First-principles data

compound & space group & system & theory & remark & lattice thermal conductivity in its best direction at 300 K by the Boltzmann equation in r2SCAN+U [W/(m K)] & mean lattice thermal conductivity with one isotope of each element at 300 K by the Boltzmann equation in r2SCAN+U [W/(m K)] & lattice thermal conductivity along a at 300 K by the Boltzmann equation in r2SCAN+U [W/(m K)] & lattice thermal conductivity along b at 300 K by the Boltzmann equation in r2SCAN+U [W/(m K)] & lattice thermal conductivity along c at 300 K by the Boltzmann equation in r2SCAN+U [W/(m K)] \\
\hline
MgFeF$_{4}$ & No. 65 & temperature: 300 & r2SCAN+U & without scattering by spins & 11.85 & 9.69 & 8.14 & 8.98 & 11.85 \\